1. La₂YMg in Pmmm: DFT (PBEsol) V/N 31.2 Å³/atom
2. Rb2Au2PuSe4 in C2/m: r2SCAN+rVV10 V/N 27.1 Å³/atom
3. MgCdGe₂P₄ in I-4: DFT (PBEsol) θD from the mean sound velocity 350.6 K
4. MnTaO₄ in C2/m, for T = 300 K: r2SCAN+U median free path of the heat carriers 47 nm, median vg (heat carriers) 2.9 km/s, median phonon scattering time for heat-carrying modes 11 ps
5. Rb₂KInI₃Br in Pm: HSE06 hybrid DFT formation energy from the elements -1.47 eV per atom
6. Lu₂Fe₃Ru in P6₃/mmc, double counting: fixed, kelvin: 600: PBEsol+DMFT at 600 K with a fixed double counting, paramagnetic Eg (DMFT, paramagnetic) 0.0 eV, DMFT mass renormalization 2.80, Sommerfeld coefficient γ per formula unit from DMFT 96.2 mJ/(mol K²), largest long-lived local moment along one axis in paramagnetic DMFT 1.40 μ_B, maximum instantaneous local moment along a single axis (DMFT) 2.21 μ_B
7. LuCuO₂ in P6₃/mmc, for T = 300 K: r2SCAN meta-GGA third-order force as a percentage of the second-order force for classical thermal displacements 19, percent of heat-carrying phonon scattering due to four-phonon processes 11, percentage contribution of tunneling to thermal conductivity 1
8. C₂H₆N₄O₄PRb in Fdd2: r2SCAN+rVV10 and r2SCAN C44 11.8 GPa, C55 13.4 GPa, C66 24.6 GPa